Computed values

CoGeV (#216) by DFT-r2SCAN -> unit cell volume 163.6 Å³, number of formula units Z 4
TiCoO3 (R-3) by DFT-PBE -> unit cell volume (hexagonal axes, Z = 6) 310.9 Å³, volume per atom 10.36 Å³
Hf4Al3 (P6/mmm) by PET-OMat-S (machine-learned potential) -> unit cell volume 134.2 Å³, number of formula units Z 1
As4MgSi2Zn (#40) by SevenNet-0 (machine-learned potential) -> unit cell volume (32 atoms) 758.1 Å³
B2TiV (#26) by DFT-r2SCAN -> unit cell volume (Z = 2) 78.35 Å³
CsF6Nb (#148) by DFT-PBEsol -> unit cell volume (hexagonal axes) 438.5 Å³, number of atoms in the cell 24
ZrW2O8 (P-1) by r2SCAN+rVV10 -> unit cell volume 278.5 Å³, number of formula units Z 2
F4KMgTl (#107) by DFT-PBEsol -> unit cell volume 216.7 Å³, number of formula units Z 2
B2 LaZn by r2SCAN+SOC -> unit cell volume (Z = 1) 52.91 Å³
Ni2SiTi3 (#227) by DFT-r2SCAN -> unit cell volume 1318 Å³, number of atoms in the cell 96, volume per atom 13.73 Å³
La8Te (#189) by DFT-r2SCAN -> unit cell volume 332.4 Å³, number of atoms in the cell 9
K3Lu3Se4S2 (C2/m) by DFT-r2SCAN -> unit cell volume 651.8 Å³, number of formula units Z 2
Mg2O6SnTi (#146) by rigid-ion Morse (force field) -> unit cell volume (hexagonal axes, 30 atoms) 330.0 Å³
Sc2SbAsS6 (Pm) by HSE06+D3(BJ) -> unit cell volume 212.3 Å³, number of formula units Z 1
NbZn3 (#187) by DFT-PBEsol -> unit cell volume 60.51 Å³, number of atoms in the cell 4
O6Sr2TiV (#139) by r2SCAN+U -> unit cell volume (20 atoms) 234.6 Å³, volume per atom 11.73 Å³
As2GaLiNa2 (#64) by DFT-r2SCAN -> unit cell volume 985.9 Å³, number of atoms in the cell 48, volume per atom 20.54 Å³
AgSe2Y (#113) by DFT-r2SCAN -> unit cell volume 196.7 Å³, number of formula units Z 2
Li6P2Se5Te3 (#1) by PET-OMat-S (machine-learned potential) -> unit cell volume 416.7 Å³, number of atoms in the cell 16
GeN8Si3Sn2 (#6) by PET-OMat-S+D3(BJ) (machine-learned potential) -> unit cell volume (14 atoms) 175.1 Å³
BaCeCu3Gd11O24 (#1) by DFT-HSE06 -> unit cell volume (Z = 1) 563.2 Å³, volume per atom 14.08 Å³
η-AuSn4 (Ccce) by PBEsol+D3(BJ) -> unit cell volume 476.4 Å³, number of atoms in the cell 20, volume per atom 23.82 Å³
Ge2O8SiSn (#44) by DFT (LDA) -> unit cell volume (24 atoms) 227.4 Å³
BaCuGe2Sn (#107) by AM05 -> unit cell volume 225.6 Å³, number of atoms in the cell 10